First-principles data

compound, symmetry, method, result
YInCu, I4mm, HSE12s, unit cell volume 128.4 Å³; number of atoms in the cell 6
CaSrSb, I4/mmm, HSE06 hybrid DFT, volume of the unit cell (12 atoms) 422.6 Å³
CsSrGaCl6, P312, DFT (PBEsol), unit-cell volume 308.5 Å³; number of atoms in the cell 9
Sr4V2O21Se6, No. 43, DFT (PBE), cell volume 4248 Å³; number of atoms in the cell 264; volume per atom 16.09 Å³